Sr2Ag4In5 (space group Immm, no. 71) was studied in r²SCAN, where its enthalpy of formation equals -0.29 eV per atom.

CoPd3Cu2 (space group P4/mmm, no. 123) was studied in r²SCAN+SOC, where its magnetocrystalline anisotropy K equals 1.02 MJ/m³ and its magnetic anisotropy ΔE equals 0.50 meV per magnetic atom.

AlNi2Cu5 (space group C2/m) was studied in EAM (force field), where its volume per atom equals 12.1 Å³ per atom.

Within r²SCAN, Li6Hf2ZrN6 (space group P-31m, no. 162) is found to have an electron eff. mass (ab plane) of 0.55 m_e and a c-axis electron effective mass of 4.4 m_e.

Within r²SCAN, Y2PtSi3 (space group Fmmm, no. 69) (remark: metallic, and in good metals electrons carry most of the heat) is found to have a ratio of bulk modulus to shear modulus of 1.58, a longitudinal wave speed c_L of 5.77 km/s, a transverse speed of sound of 3.38 km/s, an average acoustic velocity of 3.75 km/s, a characteristic Debye temperature Θ of 415 K and a κ_min of 0.96 W/m·K.

Within r²SCAN, C14 Laves phase ZrRe2 is found to have a plasma energy ħω_p of 4.14 eV, an rms band velocity at the Fermi level of 3.94 ×10⁵ m/s, an electrical resistivity times electron MFP of 11.8 ×10⁻¹⁶ Ω m², a lowest Drude plasma frequency of 4.06 eV, a largest principal plasma frequency of 4.30 eV and a ρλ product along the best axis of 11.0 ×10⁻¹⁶ Ω m².

Within r²SCAN, Na4BeAlSi4O12Cl (space group I-4) is found to have an enthalpy of formation of -2.84 eV per atom.

Within PBEsol+DMFT, Sr3Rh7Cu2 (space group R-3m, no. 166) (at p = 10 GPa) is found to have a largest lasting magnetic moment of any d shell in the paramagnetic regime of 0.136 Bohr magnetons, a highest instantaneous on-site magnetic moment of the d electrons of 1.160 Bohr magnetons and a quasiparticle mass enhancement factor m*/m_b of 1.219.

BaMg5Au3 (space group Cmcm, no. 63) was studied in r²SCAN, from the optical spectrum, where its Drude plasma energy ħω_p equals 4.41 eV.

Within r²SCAN+rVV10, C4H8Cl4O2Re (space group C2/c, no. 15) is found to have a nearest-neighbour H–C distance of 1.09 angstrom, a nearest-neighbour C–O distance of 1.47 angstrom, a nearest-neighbour Re–O distance of 1.66 angstrom and a nearest-neighbour Re–Cl distance of 2.31 angstrom.

NaAg2InF8 (space group I422, no. 97) was studied in r²SCAN, where its electron eff. mass (ab plane) equals 42 m_e and its c-axis electron effective mass equals 28 m_e.

a PtTe2/Mo0.75W0.25S2 heterobilayer was studied in r²SCAN+rVV10, where its binding energy per unit area equals 16.03 meV Å⁻², its interlayer spacing equals 3.566 angstrom and its interface dipole potential step equals -0.108 eV.